First-principles data

- BaCoIrO6 in P312: r2SCAN meta-GGA unit cell volume (9 atoms) 125.9 Å³
- BaPbZnO<sub>2</sub>Br<sub>2</sub> in Cm: SevenNet-l3i5 (machine-learned potential) unit cell volume (Z = 2) 350.8 Å³
- SC16 AlAs: GFN1-xTB (tight binding) volume of the conventional unit cell (Z = 8) 310.2 Å³
- C<sub>6</sub>H<sub>6</sub>N<sub>2</sub>O<sub>5</sub> in P2<sub>1</sub>/c: r2SCAN+rVV10 conventional cell volume (76 atoms) 728.1 Å³
- beta-TaNO: r2SCAN+SOC unit-cell volume 127.8 Å³, number of atoms in the cell 12
- BiSe2 in C2/m: HSE06+D3 cell volume (24 atoms) 668.6 Å³
- C13H6F3I2N in P212121: PET-OMAD-S+D3(BJ) (machine-learned potential) (remark: doubtful: it relaxed to a cell whose proportions differ from the given one's by over 8%) cell volume (100 atoms) 1279 Å³, volume per atom 12.79 Å³
- NbRuB in P-62m: GGA-PBEsol volume of the unit cell (Z = 3) 108.4 Å³
- VNICl<sub>3</sub> in P-1: r2SCAN+U+rVV10 cell volume 309.1 Å³, number of formula units Z 2
- HfTi<sub>3</sub>O<sub>8</sub> in Cm: GFN1-xTB (tight binding) (remark: doubtful) unit-cell volume 268.9 Å³, number of formula units Z 2
- ThNI in P4/nmm: r2SCAN+D4 cell volume V 158.8 Å³, number of atoms in the cell 6
- YNi<sub>2</sub>Si<sub>2</sub> in P4/nmm: r2SCAN+rVV10 cell volume V 145.5 Å³, number of atoms in the cell 10
- Mg<sub>4</sub>Co<sub>3</sub>IrSn<sub>4</sub> in I-42m: r2SCAN meta-GGA (remark: doubtful: the cell isn't fully relaxed) volume of the conventional unit cell 446.0 Å³, number of atoms in the cell 24, volume per atom 18.59 Å³
- Ga2Li2SSeTe2 in P1: PET-OMAD-S+D3(BJ) (machine-learned potential) volume of the unit cell 190.8 Å³, number of formula units Z 1
- In<sub>6</sub>Sb<sub>3</sub>PAs<sub>2</sub> in P3m1: DFT-LDA unit cell volume 362.7 Å³, number of atoms in the cell 12, volume per atom 30.23 Å³
- SrLaZn<sub>2</sub>Si<sub>2</sub> in P-3m1: SG4 conventional cell volume 134.4 Å³, number of atoms in the cell 6
- Mn4CuAlC2 in P-6m2: r2SCAN meta-GGA volume of the conventional unit cell (8 atoms) 89.12 Å³, volume per atom 11.14 Å³
- zinc-blende Si<sub>0.5</sub>Ge<sub>0.5</sub> in F-43m: GGA-PBEsol unit cell volume 169.9 Å³, number of atoms in the cell 8
- In31TcO31N in Cm: r2SCAN meta-GGA unit-cell volume (128 atoms) 2324 Å³
- CdS in Pmmn: GGA-PBEsol cell volume V 324.9 Å³, number of formula units Z 6, volume per atom 27.07 Å³
- cubic BaNbO<sub>3</sub>: revTPSS unit cell volume 69.02 Å³, number of formula units Z 1, volume per atom 13.80 Å³
- Cs<sub>3</sub>Ag in P-62m: r2SCAN meta-GGA cell volume (8 atoms) 682.2 Å³
- Sr2Rh3Ir2B4 in Cmmm: r2SCAN meta-GGA unit cell volume 636.7 Å³, number of formula units Z 4, volume per atom 14.47 Å³
- CaSrPBr in R3m: r2SCAN meta-GGA volume of the conventional unit cell (hexagonal axes, 12 atoms) 355.0 Å³
- LaCuGe in P6<sub>3</sub>/mmc: GGA-PBEsol cell volume (6 atoms) 127.3 Å³
- Li2MoO3(TeO3) in P21/c: GGA-PBEsol cell volume V 480.4 Å³, number of formula units Z 4, volume per atom 12.01 Å³
- ScRuSn<sub>5</sub> in P4/mmm: HSE06 hybrid DFT volume of the unit cell 158.4 Å³, number of formula units Z 1
- GaAl<sub>3</sub>AsBi<sub>3</sub> in P3m1: r2SCAN+SOC volume of the unit cell (8 atoms) 238.9 Å³
- MgCdTe<sub>2</sub> in I-42d: r2SCAN+rVV10 unit cell volume 543.5 Å³, number of formula units Z 4
- Ge in Cmmm: SG4 conventional cell volume (2 atoms) 36.21 Å³
- FeCo<sub>2</sub>Pd in P4/mmm: PET-OMat-S (machine-learned potential) conventional cell volume 49.36 Å³, number of atoms in the cell 4
- LaTaO4 in P2/c: r2SCAN meta-GGA volume of the conventional unit cell 165.7 Å³, number of formula units Z 2